DFT results

ErPdAs (F-43m)
functional: r²SCAN
unit cell volume: 252.2 Å³
number of atoms in the cell: 12
volume per atom: 21.02 Å³

Cd<sub>4</sub>STe<sub>3</sub> (Pmn2<sub>1</sub>)
functional: SevenNet-l3i5 (machine-learned potential)
unit cell volume: 538.7 Å³
number of formula units Z: 2

CGeSi4 (Imm2)
functional: PET-MAD-S 1.6 (machine-learned potential)
unit cell volume (12 atoms): 200.3 Å³

NaNO3 (R3m)
functional: PBE
unit cell volume (hexagonal axes, 15 atoms): 195.4 Å³

Y<sub>3</sub>Bi<sub>2</sub>As (P-3m1)
functional: r2SCAN+rVV10
unit cell volume: 172.3 Å³
number of formula units Z: 1
volume per atom: 28.71 Å³

Cu<sub>2</sub>CdSnS<sub>2</sub>Te<sub>2</sub> (Fmm2)
functional: LDA
unit cell volume (Z = 4): 779.0 Å³
volume per atom: 24.35 Å³

AlBNAs (P-6m2)
functional: PET-MAD-S 1.6+D3(BJ) (machine-learned potential)
unit cell volume: 63.55 Å³
number of atoms in the cell: 4
volume per atom: 15.89 Å³

SnCdSeTe (P4mm)
functional: LDA
unit cell volume: 104.4 Å³
number of formula units Z: 1
volume per atom: 26.10 Å³

CaCAs<sub>2</sub> (R-3m)
functional: r²SCAN
unit cell volume (hexagonal axes, Z = 3): 360.3 Å³
volume per atom: 30.03 Å³

NbI<sub>5</sub> (P-1)
functional: PET-OMat-S+D3(BJ) (machine-learned potential)
unit cell volume: 447.2 Å³
number of formula units Z: 2

Fe<sub>4</sub>Co<sub>2</sub>PdNi<sub>3</sub> (Amm2)
functional: PBEsol
unit cell volume: 223.8 Å³
number of atoms in the cell: 20

Nb<sub>4</sub>VTl (Amm2)
functional: PBEsol
unit cell volume (Z = 2): 209.4 Å³
volume per atom: 17.45 Å³